DFT results

| crystal | symmetry | system | method | remark | result |
|---|---|---|---|---|---|
| SrNi2Zn2 | No. 69 | - | PBEsol+DMFT | - | electronic heat capacity coefficient γ 6.105 mJ/(mol K²) |
| Pd8Si2S | No. 12 | - | r²SCAN | - | energy above hull 53 meV/atom; cohesive energy 4.58 eV/atom; states at Fermi level 0.35 per eV per atom; unenhanced Sommerfeld coefficient 9.1 mJ/(mol K²); density 9.70 g/cm³ |
| Cu2CrS4 | No. 74 | - | r²SCAN | - | energy above hull 83 meV/atom; cohesive energy 3.79 eV/atom; states at Fermi level 0.53 per eV per atom; unenhanced Sommerfeld coefficient 8.75 mJ/(mol K²); density 4.36 g/cm³ |
| Fe2CoNiGe8 | No. 71 | - | PBEsol+DMFT | - | electronic heat capacity coefficient γ 27.61 mJ/(mol K²) |
| TaMoW2Co8 | No. 156 | - | PBEsol+DMFT | - | electronic heat capacity coefficient γ 50.36 mJ/(mol K²) |
| Zr2TiO6 | No. 136 | - | r²SCAN | - | vibrational entropy (50 K) 9.9 J/(mol K); vibrational entropy (100 K) 37.8 J/(mol K); vibrational entropy (200 K) 107.1 J/(mol K); vibrational entropy (298 K) 169.2 J/(mol K); vibrational entropy (600 K) 304.2 J/(mol K); vibrational entropy (1000 K) 414.0 J/(mol K) |
| Co3CuAl4 | No. 10 | +3.6% [001] uniaxial strain, lateral dimensions fixed | PBEsol+DMFT | - | electronic heat capacity coefficient γ 15.096 mJ/(mol K²) |
| TiBiS2 | No. 187 | [11-20]–[0001] shear strain: +1.8% | PBEsol+DMFT | - | electronic heat capacity coefficient γ 12.680 mJ/(mol K²) |
| BaCu4TiO(PO4)4 | P4212 | - | r²SCAN | - | vibrational entropy (50 K) 38 J/(mol K); vibrational entropy (100 K) 127 J/(mol K); vibrational entropy (200 K) 316 J/(mol K); vibrational entropy (298 K) 475 J/(mol K); vibrational entropy (600 K) 845 J/(mol K); vibrational entropy (1000 K) 1158 J/(mol K) |
| Cu2Ti3O8 | No. 12 | - | r²SCAN | - | isochoric heat capacity (50 K) 32 J/(mol K); isochoric heat capacity (100 K) 91 J/(mol K); isochoric heat capacity (200 K) 190 J/(mol K); isochoric heat capacity (298 K) 246 J/(mol K); isochoric heat capacity (600 K) 300 J/(mol K); isochoric heat capacity (1000 K) 315 J/(mol K) |
| Mg10Ag3Ga3 | No. 189 | - | r²SCAN | - | energy above hull 22 meV/atom; cohesive energy 2.29 eV/atom; states at Fermi level 0.24 per eV per atom; unenhanced Sommerfeld coefficient 9.1 mJ/(mol K²); density 4.06 g/cm³ |
| Sr3Rh4As4 | No. 217 | - | r²SCAN | - | energy above hull 80 meV/atom; cohesive energy 4.38 eV/atom; states at Fermi level 0.84 per eV per atom; unenhanced Sommerfeld coefficient 21.7 mJ/(mol K²); density 7.03 g/cm³ |
| Ti6Co5Ir | No. 71 | uniaxially strained by +1% along [010] | PBEsol+DMFT | - | electronic heat capacity coefficient γ 57.13 mJ/(mol K²) |
| Mg5In | Cm | - | r²SCAN | - | energy above hull 25 meV/atom; cohesive energy 1.87 eV/atom; states at Fermi level 0.36 per eV per atom; unenhanced Sommerfeld coefficient 5.16 mJ/(mol K²); density 2.89 g/cm³ |
| Nb6Mo5Ir | No. 71 | - | r²SCAN | - | energy above hull 0.0 meV/atom; cohesive energy 6.40 eV/atom; states at Fermi level 0.53 per eV per atom; unenhanced Sommerfeld coefficient 15.0 mJ/(mol K²); density 10.27 g/cm³; formation energy with spin-orbit coupling -0.247 eV/atom |
| Y2Fe3Si5 | P4/mnc | - | r²SCAN | - | energy above hull 6 meV/atom; cohesive energy 5.11 eV/atom; states at Fermi level 0.26 per eV per atom; unenhanced Sommerfeld coefficient 6.2 mJ/(mol K²); density 5.52 g/cm³ |
| Rb3Ac2ThS6 | No. 12 | - | r²SCAN+rVV10 | - | energy above hull 36 meV/atom; cohesive energy 5.00 eV/atom; states at Fermi level 0.39 per eV per atom; unenhanced Sommerfeld coefficient 11.0 mJ/(mol K²); density 5.08 g/cm³; formation energy with spin-orbit coupling -2.080 eV/atom |
| K4Tl3Br8 | No. 12 | - | r²SCAN+rVV10 | - | energy above hull 67 meV/atom; cohesive energy 2.90 eV/atom; states at Fermi level 0.49 per eV per atom; unenhanced Sommerfeld coefficient 17.2 mJ/(mol K²); density 4.41 g/cm³; formation energy with spin-orbit coupling -1.359 eV/atom |
| Fe3Pd3Pt2 | No. 47 | - | r²SCAN | - | energy above hull 16 meV/atom; cohesive energy 4.94 eV/atom; states at Fermi level 0.53 per eV per atom; unenhanced Sommerfeld coefficient 9.92 mJ/(mol K²); density 12.86 g/cm³; formation energy with spin-orbit coupling -0.225 eV/atom |
| ZrNbNi6 | No. 187 | - | r²SCAN | - | energy above hull 13 meV/atom; cohesive energy 5.35 eV/atom; states at Fermi level 0.54 per eV per atom; unenhanced Sommerfeld coefficient 10.24 mJ/(mol K²); density 8.98 g/cm³ |
| ZrNiGe4 | No. 123 | biaxially strained by -2% in the (001) plane | PBEsol+DMFT | - | electronic heat capacity coefficient γ 5.952 mJ/(mol K²) |
| LuZrSb | No. 139 | - | r²SCAN | - | energy above hull 12 meV/atom; cohesive energy 5.03 eV/atom; states at Fermi level 0.89 per eV per atom; unenhanced Sommerfeld coefficient 6.30 mJ/(mol K²); density 8.81 g/cm³; formation energy with spin-orbit coupling -0.838 eV/atom |
| Mg2NiRh | No. 225 | - | r²SCAN | - | energy above hull 21 meV/atom; cohesive energy 3.70 eV/atom; states at Fermi level 0.43 per eV per atom; unenhanced Sommerfeld coefficient 4.08 mJ/(mol K²); density 6.15 g/cm³ |
| Ir2AgRu4 | No. 44 | - | PBEsol+DMFT | - | electronic heat capacity coefficient γ 19.075 mJ/(mol K²) |
| PtBi2 with 3/8 of the Pt sublattice occupied by Pd and 6/16 of the Bi sublattice by In | - | - | r²SCAN | it fails the test of stability | volume change on forming from the elements -5.24 %; heat of formation -0.2903 eV/atom; energy above competing phases 0.0888 eV/atom |
| A15 Mo3Sn | - | - | PET-OMAD-S (machine-learned potential) | - | mean linear thermal expansion coefficient at 300 K 6.685 10⁻⁶/K; mean Grüneisen parameter at 300 K 1.881; heat capacity at constant pressure at 300 K 94.12 J/(mol K); entropy at 298.15 K 119.04 J/(mol K) |
| half-Heusler NbIrGe | No. 216 | - | GGA-PBEsol | - | lowest optical phonon at the zone centre (negative if imaginary) 200.1 cm⁻¹; mean linear thermal expansion coefficient at 300 K 5.515 10⁻⁶/K; mean Grüneisen parameter at 300 K 1.569; heat capacity at constant pressure at 300 K 70.29 J/(mol K); entropy at 298.15 K 91.05 J/(mol K) |
| LiIrAl2 | Fm-3m | - | r²SCAN | - | energy above hull 0.0 meV/atom; cohesive energy 4.75 eV/atom; states at Fermi level 0.37 per eV per atom; unenhanced Sommerfeld coefficient 3.52 mJ/(mol K²); density 7.78 g/cm³; formation energy with spin-orbit coupling -0.775 eV/atom |
| V12Sn3Sb | No. 47 | - | r²SCAN | - | energy above hull 16 meV/atom; cohesive energy 4.44 eV/atom; states at Fermi level 0.61 per eV per atom; unenhanced Sommerfeld coefficient 23.0 mJ/(mol K²); density 7.33 g/cm³; formation energy with spin-orbit coupling -0.163 eV/atom |
| hexagonal Na3P | No. 194 | - | GGA-PBEsol | - | entropy at 298.15 K 143.32 J/(mol K) |
| ZrCuGeP | P4/nmm | - | r²SCAN | - | energy above hull 22 meV/atom; cohesive energy 4.97 eV/atom; states at Fermi level 0.12 per eV per atom; unenhanced Sommerfeld coefficient 1.08 mJ/(mol K²); density 6.83 g/cm³ |
| La4AgC | C2/c | - | r²SCAN | - | energy above hull 80 meV/atom; cohesive energy 4.49 eV/atom; states at Fermi level 1.10 per eV per atom; unenhanced Sommerfeld coefficient 15.54 mJ/(mol K²); density 6.23 g/cm³ |